Computed values

| Compound | Symmetry | Theory | Remark | Energy of mixing from Rb3WO3F3 and Cs3WO3F3 in the R3 structure [meV/atom] |
|---|---|---|---|---|
| CsRb2WO3F3 | R3 | HSE | doubtful: it includes the strain energy of another functional's geometry | -6.034 |